First-principles data

Q: What does r²SCAN+rVV10 give for Y2Mg2Si2Te (R-3m)?
A: The conventional cell volume (hexagonal axes) is 518.3 Å³, the number of atoms in the cell is 21 and the volume per atom is 24.68 Å³.

Q: What does r2SCAN meta-GGA give for Zn4S3Te (R3m)?
A: The volume of the conventional unit cell (hexagonal axes) is 520.4 Å³ and the number of formula units Z is 3.

Task: estimate the r²SCAN+rVV10 result for USe2Br2 (P-1).
Answer: unit cell volume 311.3 Å³ and number of formula units Z 2

Q: What does r²SCAN+rVV10 give for YPt2In (P63/mmc)?
A: The unit cell volume is 159.4 Å³ and the number of atoms in the cell is 8.

Task: estimate the HSEsol result for Li6TeS2 (P-62m).
Answer: unit cell volume 145.0 Å³ and number of atoms in the cell 9

Task: estimate the PET-OMat-S (machine-learned potential) result for Nb5Cr (Cmmm).
Answer: unit cell volume 207.0 Å³, number of formula units Z 2 and volume per atom 17.25 Å³

Task: estimate the r2SCAN meta-GGA result for MgMn2Au4Al (P4/mmm).
Answer: unit cell volume 132.3 Å³ and number of formula units Z 1

Task: estimate the r²SCAN+rVV10 result for layered lithium chromite (R-3m).
Answer: cell volume V (hexagonal axes) 103.0 Å³ and number of atoms in the cell 12

Task: estimate the r2SCAN meta-GGA result for TaNbSn (I4mm).
Answer: conventional cell volume 114.3 Å³, number of formula units Z 2 and volume per atom 19.05 Å³

Q: What does PET-OMAD-S (machine-learned potential) give for monoclinic barium bismuth oxide (C2/m)?
A: The unit-cell volume is 328.3 Å³ and the number of formula units Z is 4.

Task: estimate the r2SCAN meta-GGA result for Zn2SSe (R3m).
Answer: unit-cell volume (hexagonal axes) 253.3 Å³ and number of formula units Z 3

Task: estimate the PET-OMat-S (machine-learned potential) result for VMnP (P4/nmm).
Answer: volume of the unit cell (Z = 2) 73.39 Å³ and volume per atom 12.23 Å³

Task: estimate the vdW-DF3-opt1 result for Mg2CdTe3 (Cmc21).
Answer: volume of the unit cell 812.4 Å³ and number of formula units Z 4

Task: estimate the DFT (PBEsol) result for rock-salt lead monotelluride.
Answer: cell volume V (8 atoms) 265.7 Å³

Task: estimate the r2SCAN meta-GGA result for Sr2RhHfO6 (P21/c).
Answer: volume of the unit cell 256.4 Å³, number of formula units Z 2 and volume per atom 12.82 Å³

Task: estimate the r²SCAN+rVV10 result for C10H12Br2CuN4O2 (P-1).
Answer: cell volume (31 atoms) 322.1 Å³ and volume per atom 10.39 Å³

Task: estimate the SevenNet-0 (machine-learned potential) result for SnSrRu2O6 (Imm2).
Answer: volume of the unit cell (20 atoms) 252.4 Å³

Q: What does DFT (PBEsol) give for FePtPd2Ni4 (P4mm)?
A: The conventional cell volume is 98.06 Å³, the number of formula units Z is 1 and the volume per atom is 12.26 Å³.

Task: estimate the r2SCAN meta-GGA result for SrCa3Y2Hf8Cu3Te6 (Cmmm).
Answer: cell volume V 2374 Å³ and number of formula units Z 4

Q: What does DFT (PBEsol) give for Sr4Hf3TiO11 (Pm)?
A: The volume of the unit cell (Z = 1) is 263.7 Å³.

Q: What does r2SCAN meta-GGA give for MgHgSe2 (I-42d)?
A: The unit-cell volume (16 atoms) is 445.2 Å³.

Task: estimate the SevenNet-0 (machine-learned potential) result for BaSrGa4 (P2/m).
Answer: unit cell volume 168.3 Å³, number of formula units Z 1 and volume per atom 28.06 Å³

Task: estimate the r²SCAN+D3(BJ)-ATM result for AlB5N5As (P1).
Answer: unit-cell volume (Z = 1) 149.6 Å³ and volume per atom 12.47 Å³

Q: What does DFT (PBE) give for Y2Os (I4/mcm)?
A: The cell volume V is 294.8 Å³ and the number of atoms in the cell is 12.

Task: estimate the EAM (force field) result for TiWAl2Co2 (Pm).
Answer: unit-cell volume (12 atoms) 175.6 Å³

Task: estimate the revPBE+D3 result for dipotassium peroxide (P63/mmc) (remark: doubtful: it relaxed to a cell whose proportions differ from the given one's by over 8%).
Answer: cell volume V (8 atoms) 148.4 Å³

Task: estimate the r²SCAN+U result for MnHAsO3 (P21).
Answer: volume of the conventional unit cell 165.1 Å³, number of atoms in the cell 12 and volume per atom 13.76 Å³

Q: What does PBE0 give for BiGaTeO6 (P312)?
A: The volume of the unit cell (Z = 1) is 115.2 Å³.

Q: What does r²SCAN+D3(BJ) give for CaZnAsI (R-3m)?
A: The cell volume V (hexagonal axes) is 650.0 Å³ and the number of formula units Z is 6.

Q: What does vdW-DF3-opt2 give for B2 LuPd?
A: The volume of the conventional unit cell is 39.68 Å³ and the number of atoms in the cell is 2.

Task: estimate the HSE06 hybrid DFT result for cubic double perovskite barium zinc tungstate.
Answer: cell volume 535.6 Å³, number of formula units Z 4 and volume per atom 13.39 Å³

Task: estimate the LAK result for double perovskite NaBa2ReO6.
Answer: unit cell volume 589.7 Å³, number of formula units Z 4 and volume per atom 14.74 Å³